Simulation summary

Calculations on the cubic BP(111)B/cubic GaN(111)A heterointerface, fit 3 with r2SCAN+rVV10 with HSE06 band edges (remark: not checked against measurements) yield a barrier height for holes going from BP to GaN of 1.73 eV and a barrier height for electrons going from GaN to BP of 0.67 eV.

Calculations on a (11-20)-oriented surface of Cs3NaMo2O8 (space group P-3m1) (outermost layer 2 O, subsurface Cs3NaMo2O4, from the bulk band edges) with DFT-r2SCAN yield an E_vac − E_VBM of 6.96 eV.

With r2SCAN+rVV10, we obtain for C3H4KN3OS3 (space group P-1) an electron occupation of the 3p subshell per potassium atom of 6.0, a K 3p-band center vs. VBM (occupied states) of -12.33 eV, an electron occupation of the 2p subshell per carbon atom of 2.1, a C 2p-band center vs. VBM (occupied states) of -6.56 eV, an electron occupation of the 2p subshell per oxygen atom of 5.0 and an O 2p-band center vs. VBM (occupied states) of -4.57 eV.

With r2SCAN+rVV10, we obtain for BeCdSn2As4 (space group I-42m) an electron occupation of the 4d subshell per cadmium atom of 10, a Cd 4d-band center vs. VBM (occupied states) of -8.45 eV, an electron occupation of the 5s subshell per tin atom of 1.3, a Sn 5s-band center vs. VBM (occupied states) of -7.89 eV, an electron occupation of the 5p subshell per tin atom of 2.2 and an electron occupation of the 4s subshell per arsenic atom of 1.5.

Calculations on ZrZn7 (space group Fm-3m) with GAM yield a V/N of 17.1 Å^3/atom.

Calculations on Mo2CrGa (space group Ama2) with DFT-r2SCAN yield an electron occupation of the 4d subshell per molybdenum atom of 5.3, a centre of gravity of the occupied Mo 4d states with respect to the Fermi energy of -2.64 eV, an electron occupation of the 3d subshell per chromium atom of 5.1, a centre of gravity of the occupied Cr 3d states with respect to the Fermi energy of -2.11 eV, an electron occupation of the 4s subshell per gallium atom of 1.0 and a centre of gravity of the occupied Ga 4s states with respect to the Fermi energy of -7.68 eV.

Calculations on Ba3ZnMo2O9 (space group C2) with r2SCAN+U yield a ΔE_hull of 14 meV/atom and a ρ of 6.66 g/cm³.

With DFT-r2SCAN, we obtain for YPt2Al2 (space group I4/mmm) a C11 of 148 GPa, a C12 of 128 GPa, a C13 of 124 GPa, a C33 of 187 GPa, a C44 of 42.9 GPa and a C66 of 45.4 GPa.

Calculations on AuAlS2 (space group P6_3/mmc) with DFT-r2SCAN yield a calculated bandgap of 1.97 eV.

Calculations on C3H4ON2S (space group P-1) with r2SCAN+rVV10 yield an unsigned quadrupole coupling constant (QCC) of S of 33.8 MHz and a frequency of the uppermost S NQR line of 18.2 MHz.

Calculations on SrMgPd2Al (space group I-4m2) with DFT-r2SCAN yield a plasma frequency of 5.41 eV, a square root of the mean-square Fermi velocity of 7.69 ×10⁵ m/s, a ρ0λ product of 13.8 ×10⁻¹⁶ Ω m², a smallest principal plasma frequency of 4.83 eV, a largest principal plasma frequency of 5.67 eV and a ρλ product along the best axis of 12.4 ×10⁻¹⁶ Ω m².

Calculations on KCdRuCl6 (space group P312) with r2SCAN+rVV10 yield a net magnetic moment μ of 0.00 μB per atom.